DFT results

Calculations on Ta2MgO6 (Pmn21, no. 31) with DFT-r2SCAN yield a largest squared electromechanical coupling factor for thickness-shear vibration of 26.3 %, a largest effective transverse piezoelectric coefficient of a clamped film of 4.09 C/m² and a max. energy harvesting FoM of 35.8 GPa.

Calculations on RhW3 (Pm-3m, no. 221) with SevenNet-l3i5 (machine-learned potential) yield a lowest optical phonon frequency at Γ (imaginary shown as negative) of 72.85 cm^-1.

Calculations on LaAuZnSb2 (P3m1) with PET-OMat-S (machine-learned potential) yield a lowest optical phonon frequency at Γ (imaginary shown as negative) of 51.75 cm^-1.

Calculations on ordered PbCd0.5Hg0.5S1.5Se0.5 (R3m, no. 160) (SL with (m, n) = (1, 1)) with DFT-r2SCAN yield a calculated band gap of 0.60 eV.

With r²SCAN+SOC, we obtain for the (001) face of HgSn2S3 (I4/mmm, no. 139) (thickness t = 17.7 Å) an electron work function of 4.26 eV.

Calculations on In3AgIr2Y3 (P-62m, no. 189) (P = 8 GPa) with DFT-HSE06 yield a density of electronic states g(E) within roughly 0.2 eV on either side of the Fermi level of 0.466 states/eV per atom.

With DFT-r2SCAN, we obtain for Ti6TaIn3 (P21/m) an electric field gradient Vzz at Ta of 23.6 ×10²¹ V/m², an electric field gradient asymmetry η at the tantalum nucleus of 0.06, a magnitude of e²qQ/h at the Ta site of 1808 MHz and a highest ν_NQR(Ta) of 387 MHz.

Calculations on Rh5Mg3P2 (P4/mbm, no. 127) with DFT-r2SCAN yield a distance between the nearest rhodium and phosphorus atoms of 2.27 Å, a distance between the nearest magnesium and phosphorus atoms of 2.67 Å and a distance between the nearest magnesium and rhodium atoms of 2.71 Å.